Computed values

Calculations on CuSmP₂ in I4/mmm with r²SCAN yield a crystallographic density D_x of 6.51 g/cm3, an E_compound − E_competing phases of 37 meV/atom and a DOS at the Fermi level of 0.21 per eV per atom.

Calculations on Ir₇Yb₄Sb₆ in Im3̄m with PBE yield a crystallographic density D_x of 13.61 g/cm3, an E_compound − E_competing phases of 11 meV/atom, an E_coh per atom of 4.95 eV/atom and a DOS at the Fermi level of 1.24 per eV per atom.

With r²SCAN, we obtain for MnFeGa in P63/mmc a crystallographic density D_x of 7.50 g/cm3, an E_compound − E_competing phases of 68 meV/atom, an E_coh per atom of 3.68 eV/atom and a DOS at the Fermi level of 0.22 per eV per atom.

Calculations on BiPbK in Imm2 with r²SCAN yield a crystallographic density D_x of 6.91 g/cm3 and a DOS at the Fermi level of 0.256 per eV per atom.

With r²SCAN, we obtain for Ba4OSeI4 in I222 a crystallographic density D_x of 4.52 g/cm3, an E_compound − E_competing phases of 103 meV/atom and an E_coh per atom of 4.11 eV/atom.

With r²SCAN, we obtain for Al₂CuRu in Fm3̄m a crystallographic density D_x of 6.94 g/cm3, an E_coh per atom of 4.82 eV/atom and a DOS at the Fermi level of 0.37 per eV per atom.

In the lab, Rh2O3 (R-3c) shows a density of 8.2 g/cm³ (rhombohedral). Calculations on corundum-type rhodium(III) oxide with r²SCAN yield a crystallographic density D_x of 7.97 g/cm3, an E_compound − E_competing phases of 7 meV/atom and an E_coh per atom of 4.77 eV/atom.

Calculations on MoSiSe3 in P-1 with r2SCAN+rVV10 yield a crystallographic density D_x of 5.34 g/cm3, an E_compound − E_competing phases of 145 meV/atom and an E_coh per atom of 4.27 eV/atom.

With r²SCAN, we obtain for BaSn3 in I4/mmm a crystallographic density D_x of 6.43 g/cm3, an E_compound − E_competing phases of 46 meV/atom, an E_coh per atom of 3.43 eV/atom and a DOS at the Fermi level of 0.42 per eV per atom.

In the lab, SrMoO3 (Pm-3m) shows a density of 6.127 g/cm³ (cubic perovskite, theoretical density). With r²SCAN, we obtain for cubic SrMoO3 in Pm-3m a crystallographic density D_x of 6.07 g/cm3, an E_compound − E_competing phases of -7 meV/atom, an E_coh per atom of 5.83 eV/atom and a DOS at the Fermi level of 0.28 per eV per atom.

Calculations on CdPoO₃ in Pna2₁ with r2SCAN+rVV10 yield a crystallographic density D_x of 8.67 g/cm3, an E_compound − E_competing phases of -12 meV/atom and an E_coh per atom of 3.70 eV/atom.

With r2SCAN+U, we obtain for V₂SiO₄ in Fddd a crystallographic density D_x of 4.23 g/cm3 and an E_compound − E_competing phases of 156 meV/atom.

With PBEsol, we obtain for Ag₂TlKSe₂ in P2₁/m a crystallographic density D_x of 7.19 g/cm3.

With r2SCAN+rVV10, we obtain for Ti3Ta6C7Br2 in P3m1 (no spin) a crystallographic density D_x of 10.51 g/cm3, an E_coh per atom of 7.67 eV/atom and a DOS at the Fermi level of 0.30 per eV per atom.

Calculations on GaCoLa₂O₆ in R3̄ with r2SCAN+U yield a crystallographic density D_x of 7.34 g/cm3 and an E_compound − E_competing phases of -3 meV/atom.

Experimentally, TlS (tetragonal, I4/mcm) has a density of 7.61 g/cm³. Calculations on TlS (thallium monosulfide) in P2₁/c with r2SCAN+rVV10 yield a crystallographic density D_x of 6.96 g/cm3, an E_compound − E_competing phases of 51 meV/atom and an E_coh per atom of 2.99 eV/atom.

With r²SCAN, we obtain for Na₃BO₃ (sodium orthoborate) in Imm2 a crystallographic density D_x of 2.45 g/cm3, an E_compound − E_competing phases of 27 meV/atom and an E_coh per atom of 4.68 eV/atom.

Experimentally, TlCl (Pm-3m) has a density of 7 g/cm³ (CsCl type (B2)) and a cohesive energy of 508 kJ/mol (heats of formation). Calculations on TlCl (thallium(I) chloride) in Pm3̄m with r2SCAN+rVV10 yield a crystallographic density D_x of 7.29 g/cm3, an E_compound − E_competing phases of -217 meV/atom and an E_coh per atom of 3.05 eV/atom.

Experimentally, SmTlTe2 (R-3m) has a density of 7.08 g/cm³ (α-NaFeO2 type, X-ray density). With r2SCAN+rVV10, we obtain for SmTlTe₂ in R3̄m a crystallographic density D_x of 7.17 g/cm3 and an E_compound − E_competing phases of -44 meV/atom.

Calculations on Ni₂NaP₂ in I4/mmm with PBE yield a crystallographic density D_x of 4.81 g/cm3, an E_coh per atom of 4.04 eV/atom and a DOS at the Fermi level of 0.56 per eV per atom.

With r²SCAN, we obtain for MoLi₃O₄ in P1̄ a crystallographic density D_x of 4.18 g/cm3, an E_compound − E_competing phases of 20 meV/atom and an E_coh per atom of 4.96 eV/atom.

With PBE, we obtain for W4ZnB4 in Immm a crystallographic density D_x of 14.25 g/cm3, an E_coh per atom of 6.87 eV/atom and a DOS at the Fermi level of 0.31 per eV per atom.

With r2SCAN+rVV10, we obtain for ReNCl₅ in P1̄ a crystallographic density D_x of 3.96 g/cm3 and an E_coh per atom of 3.45 eV/atom.

Calculations on WZnTeO₆ in P2₁2₁2 with r²SCAN yield a crystallographic density D_x of 6.62 g/cm3, an E_compound − E_competing phases of 46 meV/atom and an E_coh per atom of 4.93 eV/atom.

Calculations on BiAuRa in I4₁md with r2SCAN+rVV10 yield a crystallographic density D_x of 10.19 g/cm3, an E_compound − E_competing phases of 52 meV/atom, an E_coh per atom of 3.47 eV/atom and a DOS at the Fermi level of 0.10 per eV per atom.

Calculations on FeSmSb₂ in P4/nmm with PBE yield a crystallographic density D_x of 7.95 g/cm3, an E_compound − E_competing phases of 78 meV/atom and a DOS at the Fermi level of 0.67 per eV per atom.

Calculations on BaMg5Sb4 in Pmmn with r²SCAN yield a crystallographic density D_x of 4.10 g/cm3, an E_compound − E_competing phases of 33 meV/atom and an E_coh per atom of 2.79 eV/atom.

Calculations on Ca3TlN in Pm-3m with r²SCAN yield a crystallographic density D_x of 4.73 g/cm3, an E_compound − E_competing phases of 27 meV/atom, an E_coh per atom of 3.39 eV/atom and a DOS at the Fermi level of 0.55 per eV per atom.

Calculations on KCuHfTe3 in Cmcm with r²SCAN yield a crystallographic density D_x of 6.23 g/cm3, an E_coh per atom of 3.89 eV/atom and a DOS at the Fermi level of 0.02 per eV per atom.

Calculations on Ni2ZnGa2Bi in R-3m (no spin) with r²SCAN yield a crystallographic density D_x of 8.41 g/cm3, an E_coh per atom of 3.38 eV/atom and a DOS at the Fermi level of 0.33 per eV per atom.

With r²SCAN, we obtain for Cs2LiTaS4 in Fddd a crystallographic density D_x of 3.66 g/cm3, an E_compound − E_competing phases of -20 meV/atom and an E_coh per atom of 4.35 eV/atom.

With PBE, we obtain for U₅Ge₃ in P6₃/mcm a crystallographic density D_x of 13.53 g/cm3, an E_compound − E_competing phases of 183 meV/atom, an E_coh per atom of 5.36 eV/atom and a DOS at the Fermi level of 2.49 per eV per atom.